1. monoclinic Sr2RhSe3F [C2/m]: r2SCAN magnetic moment 0.00 μB/formula unit